First-principles data

Calculations on the Mg_Sn defect in tetragonal MgSb₂Sn (No. 122) with r²SCAN+rVV10 with HSE06 band edges (remark: further charges may be stable) yield a transition level above valence band (-1/-2) of 0.28 eV and a transition level below conduction band (-1/-2) of 0.74 eV.

With r²SCAN, we obtain for tetragonal Se₄SiZn₂ (No. 121) (T = 300 K) a lattice thermal conductivity of 7.5 W/(m K), an isotopically pure lattice thermal conductivity of 7.7 W/(m K), a lattice thermal conductivity in 100 nm grains of 3.7 W/(m K), a lattice thermal diffusivity of 4.7 mm²/s, an isochoric heat capacity of 1.59 MJ/(m³ K) and a heat capacity weighted anharmonic linewidth percent of frequency of 1.0.

Calculations on monoclinic Cu₂Ga₂S₃Te (No. 5) (T = 600 K) with r²SCAN yield a lattice thermal conductivity of 3.5 W/(m K), an isotopically pure lattice thermal conductivity of 3.5 W/(m K), a lattice thermal conductivity in 100 nm grains of 2.0 W/(m K), a lattice thermal diffusivity of 1.8 mm²/s, an isochoric heat capacity of 1.97 MJ/(m³ K) and a heat capacity weighted anharmonic linewidth percent of frequency of 6.5.

With HSE06 + spin-orbit coupling, we obtain for electrons in tetragonal BaSrTi₂O₆ (BST50) (No. 107) a Seebeck coefficient at 600 K (doping 1e+18 per cm³) of -608 μV/K, a Seebeck coefficient at 600 K (doping 1e+19 per cm³) of -411 μV/K, a Seebeck coefficient at 600 K (doping 1e+20 per cm³) of -222 μV/K and a Seebeck coefficient at 600 K (doping 1e+21 per cm³) of -84 μV/K.

With r²SCAN, we obtain for orthorhombic Al₃Hf₂NiRh₂Zr (No. 38) a bulk modulus of 162 GPa.

With r²SCAN+rVV10 with HSE06 band edges, we obtain for a film of Ga₇Te₁₀(011̄2) [R32] on barium titanate (112̄0) [R3m] a valence offset (film less substrate) of 2.34 eV and a conduction offset (film less substrate) of 0.16 eV.

Calculations on triclinic C₁₀H₁₈O₄Sn₂ (No. 2) with r²SCAN+rVV10 yield an energy above hull of 236 meV/atom, a cohesive energy of 4.32 eV/atom, a density of 2.15 g/cm³ and a formation energy with spin-orbit coupling of -0.279 eV/atom.

With HSE06, we obtain for rhombohedral ClIP₂Sr₄ (No. 166) a calculated smallest direct gap of 2.435 eV.

With r²SCAN, we obtain for trigonal CuLaP₂Zn (No. 156) an electronic permittivity of 16.0, an ionic permittivity of 9.84, a refractive index of 4.00, a birefringence of 0.176, a reflectance below the gap of 0.360 and an electronic polarisability of 19.2 Å³ per formula unit.

With r²SCAN, we obtain for rhombohedral CrLa₆O₁₂ (No. 148) an electrons per atom (filled shells, La 5d) of 1.1, a band centre from the valence band top (filled shells, La 5d) of -1.90 eV, an electrons per atom (filled shells, La 4f) of 0.2, a band centre from the valence band top (filled shells, La 4f) of -0.93 eV, an electrons per atom (filled shells, Cr 3d) of 3.9 and a band centre from the valence band top (filled shells, Cr 3d) of -3.68 eV.

Calculations on monoclinic O₃PtSe (No. 12) with HSE06 yield a calculated layer band gap of 1.57 eV.

Calculations on grossite calcium dialuminate with r²SCAN yield a lattice thermal conductivity in its best direction at 300 K by the Boltzmann equation in r2SCAN of 12.18 W/(m K).